Simulation summary

Ba2AgGa (P21/m) by DFT (r2SCAN) => reflectance at 450 nm 40 %, reflectance at 550 nm 49 %, reflectance at 633 nm 56 %, reflectance at 650 nm 56 %
Ba2SnGe3 (Fmmm) by DFT (r2SCAN) => reflectance at 450 nm 42 %, reflectance at 550 nm 37 %, reflectance at 633 nm 39 %, reflectance at 650 nm 39 %
Ba2Zn6Si3 (P-62m) by DFT (r2SCAN) => reflectance at 450 nm 59 %, reflectance at 550 nm 53 %, reflectance at 633 nm 54 %, reflectance at 650 nm 52 %
Zr5Si3B (P63/mcm) by DFT (r2SCAN) => reflectance at 450 nm 49 %, reflectance at 550 nm 50 %, reflectance at 633 nm 48 %, reflectance at 650 nm 47 %
Ac2Au4ZnSi3 (P-4m2) by DFT (r2SCAN) => reflectance at 450 nm 50 %, reflectance at 550 nm 48 %, reflectance at 633 nm 46 %, reflectance at 650 nm 46 %
SrCo2Ga2B (P4/mmm) by DFT (r2SCAN) => reflectance at 450 nm 40 %, reflectance at 550 nm 40 %, reflectance at 633 nm 38 %, reflectance at 650 nm 39 %
CaYAgIn (F-43m) by DFT (r2SCAN) => reflectance at 450 nm 46 %, reflectance at 550 nm 43 %, reflectance at 633 nm 46 %, reflectance at 650 nm 45 %
Ba2Zn4AlGe3 (P-4m2) by DFT (r2SCAN) => reflectance at 450 nm 55 %, reflectance at 550 nm 48 %, reflectance at 633 nm 49 %, reflectance at 650 nm 48 %
Y2NiPdGa4 (Amm2) by DFT (r2SCAN) => reflectance at 450 nm 48 %, reflectance at 550 nm 52 %, reflectance at 633 nm 56 %, reflectance at 650 nm 56 %
Ba3Pd8In (R3m) by DFT (r2SCAN) => reflectance at 450 nm 49 %, reflectance at 550 nm 54 %, reflectance at 633 nm 56 %, reflectance at 650 nm 57 %
SrSbSe2F (P4/nmm) by r2SCAN+rVV10 => reflectance at 450 nm 48 %, reflectance at 550 nm 49 %, reflectance at 633 nm 46 %, reflectance at 650 nm 46 %
GaHf3N2 (P63/mmc) by DFT (r2SCAN) => reflectance at 450 nm 56 %, reflectance at 550 nm 63 %, reflectance at 633 nm 60 %, reflectance at 650 nm 61 %
SrMg2Pd2Sn2 (R-3m) by DFT (r2SCAN) => reflectance at 450 nm 25 %, reflectance at 550 nm 42 %, reflectance at 633 nm 62 %, reflectance at 650 nm 65 %
BaCu2Sn (R-3m) by DFT (r2SCAN) => reflectance at 450 nm 41 %, reflectance at 550 nm 46 %, reflectance at 633 nm 50 %, reflectance at 650 nm 49 %
Bi4AuTe7 (P-3m1) by r2SCAN+rVV10 => reflectance at 450 nm 71 %, reflectance at 550 nm 67 %, reflectance at 633 nm 65 %, reflectance at 650 nm 65 %
MgHf2In (P4/mmm) by DFT (r2SCAN) => reflectance at 450 nm 48 %, reflectance at 550 nm 48 %, reflectance at 633 nm 51 %, reflectance at 650 nm 51 %
SrPt3Ge2 (P6/mmm) by DFT (r2SCAN) => reflectance at 450 nm 43 %, reflectance at 550 nm 57 %, reflectance at 633 nm 60 %, reflectance at 650 nm 60 %
Sr2ScRhO6 (Fm-3m) by DFT (r2SCAN) => reflectance at 450 nm 9 %, reflectance at 550 nm 10 %, reflectance at 633 nm 22 %, reflectance at 650 nm 24 %
BaAg4Ga2 (Cmmm) by DFT (r2SCAN) => reflectance at 450 nm 59 %, reflectance at 550 nm 60 %, reflectance at 633 nm 58 %, reflectance at 650 nm 58 %
Sc3Ir2Cu (P4/mmm) by DFT (r2SCAN) => reflectance at 450 nm 36 %, reflectance at 550 nm 49 %, reflectance at 633 nm 59 %, reflectance at 650 nm 61 %
MgV3Ru4 (P4/mmm) by DFT (r2SCAN) => reflectance at 450 nm 64 %, reflectance at 550 nm 66 %, reflectance at 633 nm 64 %, reflectance at 650 nm 63 %
SrNbO3 (I4/mcm) by DFT (r2SCAN) => reflectance at 450 nm 4 %, reflectance at 550 nm 14 %, reflectance at 633 nm 74 %, reflectance at 650 nm 77 %
TaCo2Rh (P4/mmm) by DFT (r2SCAN) => reflectance at 450 nm 64 %, reflectance at 550 nm 62 %, reflectance at 633 nm 62 %, reflectance at 650 nm 61 %
Ca2Pt4Ge3Bi (P-4m2) by DFT (r2SCAN) => reflectance at 450 nm 37 %, reflectance at 550 nm 53 %, reflectance at 633 nm 62 %, reflectance at 650 nm 63 %